Simulation summary

Within DFT (r2SCAN), Ba2SrY3Ag3Sn3 (Imm2) is found to have a volume of the unit cell (Z = 2) of 708.5 Å³.

Within PET-OMat-S (machine-learned potential), In6AlGaAs6P2 (I4/mmm) is found to have a cell volume V (32 atoms) of 706.9 Å³.

Ge3Si (P-4m2) was studied in DFT (PBE), where its unit cell volume (4 atoms) equals 91.91 Å³.

K2BiSbS2Se2 (Cm) was studied in DFT (PBEsol), where its cell volume (32 atoms) equals 883.8 Å³.

Within DFT (r2SCAN), Mn2Co4Ga (R-3m) is found to have a unit cell volume (hexagonal axes, 21 atoms) of 246.8 Å³.

Within DFT (LDA), Pd3CuAg2O6 (P2/m) is found to have a cell volume V (12 atoms) of 148.7 Å³.

NbTaMo4 (P3m1) was studied in HISS, where its cell volume equals 96.33 Å³ and its number of formula units Z equals 1.

Zr3In (Pm-3m) was studied in r2SCAN+rVV10, where its unit cell volume (Z = 1) equals 88.04 Å³.